DFT results

[r2SCAN+rVV10 with HSE06 band edges] ordered Cd0.5Zn0.5Se (P3m1, no. 156), Cd on the Zn site (Cd_{Zn}), in the growth that favours it most (remark: Its formation energy is below zero at every Fermi level, so either the crystal takes up this defect in bulk, or a competing phase that would limit it isn't listed): formation energy with Fermi level in mid gap = -0.11 eV
[r2SCAN+rVV10 with HSE06 band edges] ordered Mg0.5Cd0.5Te0.25Se0.75 (C2, no. 5), Ni-on-Mg substitution (Ni_{Mg}), in the growth that favours it most: formation energy with Fermi level in mid gap = 0.64 eV
[r2SCAN with HSE06 band edges] ordered Cd0.8Zn0.2S (R3m, no. 160), Cd on the Zn site (Cd_{Zn}), in the growth that favours it most (remark: Its formation energy is below zero at every Fermi level, so either the crystal takes up this defect in bulk, or a competing phase that would limit it isn't listed): formation energy with Fermi level in mid gap = -0.29 eV
[r2SCAN with HSE06 band edges] monoclinic O6Sr2WZn, missing Zn atom (v_{Zn}), in the growth that favours it most (remark: The perfect crystal gains by a distortion that a defect or a carrier set off in another calculation, so it is probably unstable at 0 K, and these numbers are for the undistorted form): formation energy with Fermi level in mid gap = 1.35 eV
[r2SCAN with HSE06 band edges] ordered In0.5Ga1.5O3 (Cm, no. 8), In on the Ga site (In_{Ga}), site 2a at 0.79 0 0.25, in the growth that favours it most (remark: The perfect crystal gains by a distortion that a defect or a carrier set off in another calculation, so it is probably unstable at 0 K, and these numbers are for the undistorted form): formation energy with Fermi level in mid gap = 0.01 eV
[r2SCAN with HSE06 band edges] orthorhombic YF3 (Pnma), interstitial Li, in the growth that favours it most (remark: further charges may be stable): formation energy with Fermi level in mid gap = -1.60 eV
[r2SCAN with HSE06 band edges] Y2MoO3(SeO3)3 (P-1), Tb on Y's site, site 2i at 0.27 0.36 0.49, in the growth that favours it most (remark: Its formation energy is below zero at every Fermi level, so either the crystal takes up this defect in bulk, or a competing phase that would limit it isn't listed): formation energy with Fermi level in mid gap = -0.16 eV
[r2SCAN with HSE06 band edges] BeS4Zn3 (I-42m, no. 121), N-on-S substitution (N_{S}), in the growth that favours it most (remark: further charges may be stable): formation energy with Fermi level in mid gap = 1.76 eV
[r2SCAN with HSE06 band edges] half-Heusler RuSbV (F-43m, no. 216), O-on-Sb substitution (O_{Sb}), in the growth that favours it most: formation energy with Fermi level in mid gap = 6.26 eV
[r2SCAN with HSE06 band edges] K3O8P2Sm (P2_1/m, no. 11), missing O atom (v_{O}), site 2e at 0.94 0.25 0.9, in the growth that favours it most (remark: further charges may be stable; By its imaginary polar vibration the perfect crystal would distort at 0 K, and these numbers are for the undistorted form): formation energy with Fermi level in mid gap = 0.79 eV
[r2SCAN+rVV10 with HSE06 band edges] Cd2MgSSe2 (Cmc2_1, no. 36), F-on-S substitution (F_{S}), in the growth that favours it most (remark: further charges may be stable): formation energy with Fermi level in mid gap = 0.82 eV
[r2SCAN with HSE06 band edges] triclinic B2Mg2O5, Si-on-B substitution (Si_{B}), site 2i at 0.2 0.68 0.36, in the growth that favours it most: formation energy with Fermi level in mid gap = 1.25 eV